Calculated properties

According to DFT (r2SCAN), chalcopyrite magnesium silicon arsenide has a fixed-lattice dE_VBM/dT at 300 K of 0.18 meV/K, a zero-point renormalization of the valence band maximum at fixed lattice parameters of 33 meV and a VB edge energy shift ΔE$_v$ at 300 K excluding lattice expansion of 70 meV.

According to DFT (r2SCAN), tin(IV) selenite (P2$_1$/c) has a fixed-lattice dE_VBM/dT at 300 K of 0.56 meV/K, a zero-point renormalization of the valence band maximum at fixed lattice parameters of 274 meV and a VB edge energy shift ΔE$_v$ at 300 K excluding lattice expansion of 390 meV.

According to DFT (r2SCAN), SrCu2O2 (I41/amd) has a CBM shift per unit temperature at 300 K excluding lattice expansion of -0.39 meV/K, a CBM ZPR (fixed lattice) of -71 meV and a conduction band edge shift at 300 K (fixed lattice) of -158 meV.

According to DFT (r2SCAN), wurtzite-derived cadmium germanium nitride has a CBM shift per unit temperature at 300 K excluding lattice expansion of -0.10 meV/K, a CBM ZPR (fixed lattice) of -56 meV and a conduction band edge shift at 300 K (fixed lattice) of -71 meV.

According to DFT (r2SCAN), In$_3$AlP$_4$ (P-43m) has a CBM shift per unit temperature at 300 K excluding lattice expansion of -0.18 meV/K, a CBM ZPR (fixed lattice) of -29 meV and a conduction band edge shift at 300 K (fixed lattice) of -68 meV.

At the DFT (r2SCAN) level, ferroelectric LiTaO3 (R3c) shows a CBM shift per unit temperature at 300 K excluding lattice expansion of -0.31 meV/K, a CBM ZPR (fixed lattice) of -262 meV and a conduction band edge shift at 300 K (fixed lattice) of -312 meV.